{"formula": "GaMoF6", "sg": "No. 148", "xc": "r²SCAN+U", "electron effective mass [m_e]": 1.50}
{"formula": "Rb2GdScS4", "sg": "No. 164", "xc": "r²SCAN+rVV10", "electron effective mass [m_e]": 0.87}